Formula & Symmetry & Method & Result \\
\hline
MnCs2I5 & P4/mmm & r2SCAN+U+rVV10 & unit cell volume (Z = 1) 363.0 Å³ \\
SrBaO2 & R-3m & r2SCAN meta-GGA & unit cell volume (hexagonal axes) 230.0 Å³; number of formula units Z 3 \\
Ga3CuNd & I4mm & r2SCAN meta-GGA & unit cell volume 184.4 Å³; number of formula units Z 2 \\
FeMnHf & Imma & DFT (PBEsol) & unit cell volume 162.4 Å³; number of atoms in the cell 12; volume per atom 13.53 Å³ \\
Al3Ni2Li & P-3m1 & r2SCAN meta-GGA & unit cell volume 72.78 Å³; number of formula units Z 1 \\
ZrTlF5 & P21/c & r2SCAN meta-GGA & unit cell volume (28 atoms) 419.7 Å³ \\
Ge2TeI2 & P-3m1 & r2SCAN+rVV10 & unit cell volume 159.1 Å³; number of formula units Z 1 \\
farringtonite Mg3P2O8 & - & PET-OMATPES (a learned potential that was trained on r2SCAN), at its own relaxed structure and not DFT's & unit cell volume (26 atoms) 314.9 Å³ \\
Sr2Cu(AsO4)2 & C2/m & r2SCAN meta-GGA & unit cell volume (26 atoms) 399.9 Å³ \\
SnZr2HfO8 & I-4 & MACE-MPA-0+D3(BJ) (machine-learned potential) & unit cell volume 276.1 Å³; number of formula units Z 2 \\
VNBr2 & Imm2 & r2SCAN+rVV10 & unit cell volume 170.9 Å³; number of formula units Z 2 \\
rhombohedral Sb & - & RPBE & unit cell volume (hexagonal axes, 6 atoms) 200.6 Å³; volume per atom 33.43 Å³ \\
AlCuCoTi & Pmm2 & optB86b-vdW & unit cell volume 52.12 Å³; number of atoms in the cell 4 \\
cubic TiSrO3 & Pm-3m & r2SCAN meta-GGA & unit cell volume (5 atoms) 59.65 Å³ \\
AlP & P42/mnm & r2SCAN meta-GGA & unit cell volume (Z = 4) 172.0 Å³ \\
Cu2ClBr & R-3m & SevenNet-0 (machine-learned potential) & unit cell volume (hexagonal axes) 217.5 Å³; number of atoms in the cell 12 \\